Calculated properties

With r²SCAN-L, we obtain for HfNb2Ru3N6 (P312) a cell volume (Z = 1) of 126.5 Å³.

With HSE06, we obtain for Ti2IrCo5 (Amm2) a volume of the unit cell (16 atoms) of 185.8 Å³.

Calculations on SnGe<sub>3</sub> (P3m1, no. 156) with GFN1-xTB (tight binding) yield a conventional cell volume of 210.1 Å³ and a number of atoms in the cell of 8.

Calculations on hexagonal CrSi<sub>2</sub> with r²SCAN+rVV10 yield a cell volume (9 atoms) of 103.9 Å³ and a volume per atom of 11.54 Å³.

With PBEsol, we obtain for CoPt<sub>2</sub>Si<sub>6</sub> (Immm, no. 71) a unit-cell volume of 263.5 Å³, a number of formula units Z of 2 and a volume per atom of 14.64 Å³.

Calculations on wolframite NiWO<sub>4</sub> with rVV10 yield a unit cell volume of 131.6 Å³ and a number of atoms in the cell of 12.

With revTPSS, we obtain for Sr<sub>3</sub>ZnMg<sub>3</sub>Si<sub>2</sub> (P-62m, no. 189) a cell volume of 231.0 Å³ and a number of formula units Z of 1.

With PET-OMat-S (machine-learned potential), we obtain for ScMnSi (Pnma, no. 62) a unit-cell volume of 188.3 Å³ and a number of atoms in the cell of 12.